First-principles data

formula  symmetry  functional  result
TiVMoAl  F-43m  r²SCAN  nearest-neighbour bond length d(Ti–Al) 2.70 Å; nearest-neighbour bond length d(Ti–Mo) 2.70 Å; nearest-neighbour bond length d(V–Mo) 2.70 Å
Li6Sn4O11  P-1  r²SCAN  nearest-neighbour bond length d(Li–O) 1.95 Å; nearest-neighbour bond length d(Sn–O) 2.03 Å
CaMgCu2Ga2  P-3m1  r²SCAN  nearest-neighbour bond length d(Cu–Ga) 2.46 Å; nearest-neighbour bond length d(Mg–Cu) 2.75 Å; nearest-neighbour bond length d(Ca–Ga) 3.20 Å
ZrNiB4  Pbam  r²SCAN  nearest-neighbour B–B distance 1.70 Å; nearest-neighbour bond length d(Ni–B) 2.17 Å; nearest-neighbour bond length d(Zr–B) 2.50 Å
LiVI4  P-1  r2SCAN+U+rVV10  nearest-neighbour bond length d(V–I) 2.75 Å; nearest-neighbour bond length d(Li–I) 2.90 Å
La8Sn5Te  I-4  r²SCAN  nearest-neighbour bond length d(La–Sn) 3.23 Å; nearest-neighbour bond length d(La–Te) 3.29 Å
KZn(BH4)3  R3  r²SCAN  nearest-neighbour bond length d(B–H) 1.20 Å; nearest-neighbour bond length d(Zn–H) 1.83 Å; nearest-neighbour bond length d(K–H) 2.74 Å
CuPd2O4  Fd-3m  r2SCAN+U  nearest-neighbour bond length d(Cu–O) 2.04 Å; nearest-neighbour bond length d(Pd–O) 2.07 Å
wurtzite GeSi  P63mc  r²SCAN  nearest-neighbour bond length d(Ge–Si) 2.40 Å
Na2MgScF7  Imma  r²SCAN  nearest-neighbour bond length d(Mg–F) 1.91 Å; nearest-neighbour bond length d(Sc–F) 2.01 Å; nearest-neighbour bond length d(Na–F) 2.22 Å
Rb4PdO2  R-3m  r2SCAN+rVV10  nearest-neighbour bond length d(Pd–O) 2.10 Å; nearest-neighbour bond length d(Rb–O) 2.68 Å
HfZnGa2  P4/mmm  r²SCAN  nearest-neighbour bond length d(Hf–Ga) 2.83 Å; nearest-neighbour bond length d(Zn–Ga) 2.83 Å